Computed values

DFT-r2SCAN gives orthorhombic SrAg2SiTe4 [I222] a cell volume V of 497.3 Å³ and a number of atoms in the cell of 16.

DFT-PBEsol gives hexagonal CaNiO3 [P63mc] a volume of the unit cell of 110.9 Å³ and a number of formula units Z of 2.

DFT-r2SCAN gives trigonal Sr2PbO3 [P-3m1] a unit cell volume (6 atoms) of 104.2 Å³ and a volume per atom of 17.37 Å³.

DFT-r2SCAN predicts that rhombohedral Ca4NiO6 [R-3c] has a unit-cell volume (hexagonal axes) of 793.3 Å³ and a number of formula units Z of 6.

rev-vdW-DF2 predicts that orthorhombic AlBN2 [Pmma] has a unit cell volume of 93.37 Å³ and a number of atoms in the cell of 8.

AM05 predicts that tetragonal SnGeSi14 [P-42m] has a cell volume V of 338.9 Å³ and a number of formula units Z of 1.

SevenNet-l3i5 (machine-learned potential) gives AlIn2N2P [P3m1] a unit cell volume of 99.05 Å³, a number of formula units Z of 1 and a volume per atom of 16.51 Å³.

DFT-r2SCAN predicts that La5AcIn2 [I4/mmm] has a unit cell volume of 538.2 Å³, a number of formula units Z of 2 and a volume per atom of 33.64 Å³.

SCAN gives tetragonal CaTaNO2 [P4/mmm] a volume of the conventional unit cell (5 atoms) of 63.48 Å³.

DFT-PBE gives tetragonal La2Ce5O10Te2 [I4/mmm] a unit cell volume (38 atoms) of 682.9 Å³.

r2SCAN+U predicts that LiNi(SO4)F [P-1] has a cell volume of 172.8 Å³, a number of formula units Z of 2 and a volume per atom of 10.80 Å³.

DFT-r2SCAN gives TmMoO4Cl [C2/m] a conventional cell volume (Z = 4) of 465.6 Å³ and a volume per atom of 16.63 Å³.